Simulation summary

At the DFT (r2SCAN) level, Ca3In2Te4 [P-3m1] shows a ΔE_f of -1.36 eV per atom. According to DFT (r2SCAN), AlVC2 [R-3m] has a ΔE_f of -0.13 eV per atom.